Calculated properties

Crystal, Symmetry, Functional, Result
LiZn, I41/amd, PBEsol, volume of the conventional unit cell (Z = 4) 111.8 Å³
HfZr₂Ni₃PdAs₄, "Pm, no. 6", r2SCAN, volume of the conventional unit cell (Z = 1) 181.7 Å³; volume per atom 16.52 Å³
Mo₂SSe₂Te, "P3m1, no. 156", PBE+D3(BJ), volume of the conventional unit cell 120.6 Å³; number of formula units Z 1
LuPb₂NbO₆, "P4/mmm, no. 123", PBEsol, volume of the conventional unit cell (Z = 1) 141.4 Å³
Hf3Zr3CoBi2, P-62m, PBEsol, volume of the conventional unit cell (Z = 1) 189.6 Å³
AlMnNi₂C, "P4/mmm, no. 123", PBEsol, volume of the conventional unit cell 51.64 Å³; number of atoms in the cell 5
Mg₈Hg₇RhTe₁₆, "R3m, no. 160", r2SCAN+rVV10, volume of the conventional unit cell (hexagonal axes) 3220 Å³; number of atoms in the cell 96
MoSi₅C₆, "P3m1, no. 156", GFN1-xTB (tight binding), volume of the conventional unit cell 141.0 Å³; number of atoms in the cell 12
Ba₂LaPt₃Sn₃, "R32, no. 155", r2SCAN, "volume of the conventional unit cell (hexagonal axes, 27 atoms) 756.4 Å³"
ZrSiSe₄, "I4₁/a, no. 88", PBEsol, volume of the conventional unit cell (Z = 4) 520.0 Å³
ottemannite Sn₂S₃, -, HSE06+D3, volume of the conventional unit cell (20 atoms) 445.8 Å³
RbAuPuS₃, "Cmcm, no. 63", r2SCAN+rVV10, volume of the conventional unit cell 610.8 Å³; number of formula units Z 4; volume per atom 25.45 Å³
alpha-GeTe, R3m, PET-MAD-S 1.6 (machine-learned potential), "volume of the conventional unit cell (hexagonal axes, Z = 3) 167.0 Å³; volume per atom 27.84 Å³"
MnGaGe, "Immm, no. 71", r2SCAN, volume of the conventional unit cell (Z = 4) 194.8 Å³
LiNaAg₂I₄, "I4̄2m, no. 121", optB88-vdW, volume of the conventional unit cell 599.1 Å³; number of atoms in the cell 16
W₄SnMo₃S₁₆, "P6̄m2, no. 187", PBE+D3(BJ), volume of the conventional unit cell (Z = 1) 431.3 Å³
YAgAu₃In, "R3m, no. 160", PET-OMat-S (machine-learned potential), "volume of the conventional unit cell (hexagonal axes, Z = 3) 371.5 Å³"
Pt2Ga3Ge, Pn-3m, r2SCAN, volume of the conventional unit cell 211.0 Å³; number of atoms in the cell 12
SrAuBi, "P6₃mc, no. 186", PBEsol, volume of the conventional unit cell 171.6 Å³; number of atoms in the cell 6
La₃NiGa₅, "P6̄2m, no. 189", r2SCAN, volume of the conventional unit cell (Z = 1) 199.8 Å³
Zn₂SnO₄, "Cmmm, no. 65", r2SCAN, volume of the conventional unit cell 163.7 Å³; number of atoms in the cell 14; volume per atom 11.69 Å³
TiAuB, P-3m1, PBEsol, volume of the conventional unit cell (6 atoms) 76.38 Å³; volume per atom 12.73 Å³
Mg2Cd2S3Se, P4/mmm, PBEsol, volume of the conventional unit cell 155.3 Å³; number of formula units Z 1
Sc₂GaTiO₅, "C2/m, no. 12", r2SCAN+U, volume of the conventional unit cell (144 atoms) 1911 Å³